Computed values

formula, symmetry, theory, result
InGa2AlSe6, R3, DFT-LDA, cell volume (hexagonal axes) 650.0 Å³; number of atoms in the cell 30
CuV2S4, F-43m, r²SCAN, volume of the conventional unit cell 954.2 Å³; number of atoms in the cell 56; volume per atom 17.04 Å³
AmI3, P63/m, HSE, volume of the unit cell (8 atoms) 302.8 Å³
h-BN, -, DFT-LDA, conventional cell volume 34.16 Å³; number of atoms in the cell 4; volume per atom 8.539 Å³